F₈MgNi₃ [R3̄m] / r²SCAN+U+rVV10 / net magnetic moment 6.0 μB/formula unit
Ca₂S₄Sn [Cmcm] / r²SCAN+rVV10 / net magnetic moment per formula unit 0.00 μB
B₄MnNbTa [Imm2] / PBEsol / magnetic moment per formula unit 2.10 μB
Ag₃FeNi₁₂ [P4/mmm] / HSE12s (remark: doubtful: the cells may be in different spin or electronic states, so their differences needn't come from the stated change; another spin order may be lower) / net magnetic moment per formula unit 15.35 μB
I₆K₂NaU [Fm3̄m] / CAM-B3LYP (remark: another spin order may be lower) / total spin moment per formula unit 3.0 μB
CuHf₄Mn [P4/mmm] / PBEsol / net moment 0.43 μB/formula unit
Fe₃Ni₄V [I4/mmm] / r²SCAN+rVV10 / total magnetic moment per formula unit 8.43 μB
SrLaPt [Pmmn] / r²SCAN+rVV10 / total magnetic moment 0.00 μB per formula unit
Gd₇LuNi₈O₁₆ [P1̄] / HSE06 / magnetic moment per formula unit 9.00 μB
Rb2PaF7 [C2/c] / r2SCAN / magnetic moment per formula unit 0.00 μB
CoNb₂O₈Zr [P2] / PBE+U (remark: another spin order may be lower) / net moment per formula unit 3.0 μB
ILuO [P4/nmm] / r²SCAN+rVV10 / magnetic moment 0.00 μB/formula unit